With DFT (LDA), we obtain for the v_La (q = 0) defect (14-fold site) in La-Co-Sn compound La9Co2Sn3 [P-3m1, trigonal] (28-atom cell) a density of states N(E) averaged over approximately E_F ± 0.4 eV of 0.871 states/eV per atom.
With DFT (r2SCAN), we obtain for the Ni_Pd defect in lanthanum iron palladium oxide (La2FePdO6) [R-3, rhombohedral] (1 in 4) (remark: not the ground state) a density of states N(E) averaged over approximately E_F ± 0.4 eV of 0.152 states/eV per atom, a spin polarization ratio near the Fermi energy of -61.84 %, a net μ_spin per cell of 19.97 μ_B and a largest on-site spin moment of 3.814 μ_B.
With optPBE-vdW, we obtain for the Ta-W-Mo-Co compound TaWMo2Co12 [P-6m2, hexagonal] a density of states N(E) averaged over approximately E_F ± 0.4 eV of 0.916 states/eV per atom, a spin polarization ratio near the Fermi energy of -3.99 % and a largest on-site spin moment of 0.348 μ_B.
Calculations on Ru substituting for Si (site 1 of 3) in Mg9Si5 [P63/m] (1 in 10) with hybrid DFT (HSE06) yield a density of states N(E) averaged over approximately E_F ± 0.4 eV of 0.224 states/eV per atom.
Calculations on the Al-Ga-Sn-Bi compound AlGaSnBi2 [P4/mmm, tetragonal] (2 + 2 superlattice) with DFT (PBEsol) yield a density of states N(E) averaged over approximately E_F ± 0.4 eV of 0.534 states/eV per atom.
With DFT (LDA), we obtain for the Cu_Ni defect in Ru-Pt-Ni-Al compound Ru2PtNiAl4 [P4/mmm, tetragonal] (1 in 4) a density of states N(E) averaged over approximately E_F ± 0.4 eV of 0.287 states/eV per atom.
With DFT (r2SCAN), we obtain for the v_Cu (q = 0) defect (6-fold site) in Y-Cu-Zn compound Y3Cu7Zn2 [C2/m, monoclinic] (36-atom cell) a density of states N(E) averaged over approximately E_F ± 0.4 eV of 0.546 states/eV per atom.
Calculations on LaZnAlGaPb [P4mm, tetragonal] (on the lattice of LaZnAlGaGe) with v2-sregTM yield a density of states N(E) averaged over approximately E_F ± 0.4 eV of 0.441 states/eV per atom.
With DFT (PBEsol), we obtain for yttrium germanide (YGe2) [I41/amd, tetragonal] a density of states N(E) averaged over approximately E_F ± 0.4 eV of 0.357 states/eV per atom.
With r2SCAN+D3(BJ), we obtain for Nb2Ir2In [P4/mbm] a density of states N(E) averaged over approximately E_F ± 0.4 eV of 0.484 states/eV per atom.
Calculations on the Zn_Ta (q = 0) defect in Ta-Pd-Zn compound TaPdZn2 [P4/mmm, tetragonal] (32-atom cell) with r2SCAN+SOC yield a density of states N(E) averaged over approximately E_F ± 0.4 eV of 0.445 states/eV per atom.
Calculations on the La-Ni compound La7Ni16 [Fmm2, orthorhombic] with hybrid DFT (HSE06) yield a density of states N(E) averaged over approximately E_F ± 0.4 eV of 0.392 states/eV per atom.
With DFT (r2SCAN), we obtain for lanthanum lutetium lithium oxide (La3LuLi4O4) [I4mm, tetragonal] (on the lattice of La3LuAg4O4) a density of states N(E) averaged over approximately E_F ± 0.4 eV of 0.418 states/eV per atom.
With BEEF-vdW, we obtain for the v_Sb (q = 0) defect (next to 2 Fe and 8 Zr) in zirconium iron antimonide (Zr10FeSb5) [C2, monoclinic] (32-atom cell) a density of states N(E) averaged over approximately E_F ± 0.4 eV of 1.032 states/eV per atom, a spin polarization ratio near the Fermi energy of 2.07 % and a largest on-site spin moment of 1.826 μ_B.
Calculations on Pt7GeSi6 [P4/mmm] (on the lattice of Co7GeSi6) with DFT (PBEsol) yield a density of states N(E) averaged over approximately E_F ± 0.4 eV of 0.247 states/eV per atom.
Calculations on Cl substituting for Se in Y2PdSe [R-3m] (1 in 7) with DFT (r2SCAN) yield a density of states N(E) averaged over approximately E_F ± 0.4 eV of 0.594 states/eV per atom.
Calculations on MgPbGeO4 [Pmc21, orthorhombic] with r2SCAN+rVV10 yield a density of states N(E) averaged over approximately E_F ± 0.4 eV of 0.103 states/eV per atom.
With hybrid DFT (HSE06), we obtain for the Ni_Cu defect in uranium copper arsenide (UCuAs2) [P4/nmm, tetragonal] (1 in 8) a density of states N(E) averaged over approximately E_F ± 0.4 eV of 0.292 states/eV per atom, a spin polarization ratio near the Fermi energy of 41.80 %, a net μ_spin per cell of 17.27 μ_B and a largest on-site spin moment of 1.990 μ_B.
With DFT (PBEsol), we obtain for the V-Cr compound V2Cr3 [I4/mmm, tetragonal] a density of states N(E) averaged over approximately E_F ± 0.4 eV of 0.746 states/eV per atom.
With HSE12, we obtain for Nb3Mo3PbSi [R3] a density of states N(E) averaged over approximately E_F ± 0.4 eV of 0.311 states/eV per atom.
With r2SCAN+SOC, we obtain for Pb substituting for Nb (7-fold site) in Nb5Se4 [I4/m] (1 in 15) a density of states N(E) averaged over approximately E_F ± 0.4 eV of 0.503 states/eV per atom.
Calculations on the Rh-Au compound RhAu8 [I4/mmm, tetragonal] with AM05 yield a density of states N(E) averaged over approximately E_F ± 0.4 eV of 0.591 states/eV per atom.
Calculations on the Ba-Sr-Mg-Ag compound BaSr2MgAg2 [I4mm, tetragonal] with r2SCAN+SOC yield a density of states N(E) averaged over approximately E_F ± 0.4 eV of 0.781 states/eV per atom and an enthalpy of mixing ΔH_mix from the P4/mmm end members Ba3MgAg2 and Sr3MgAg2 of 4.994 meV atom⁻¹.
With OFR2, we obtain for lanthanum cerium copper oxide (La3CeCu2O8) [Amm2, orthorhombic] (at 6 GPa) (remark: doubtful: the average over energy may be far from the value at the Fermi level itself, and can even change the other way) a density of states N(E) averaged over approximately E_F ± 0.4 eV of 0.605 states/eV per atom.